DFT results

EAM (force field) gives TaAlCu4 (F-43m, No. 216) a volume of the unit cell of 325.6 Å³ and a number of formula units Z of 4.
PBEsol predicts that AlIn3P2AsSb (Pmm2) has a volume of the unit cell of 214.6 Å³ and a number of formula units Z of 1.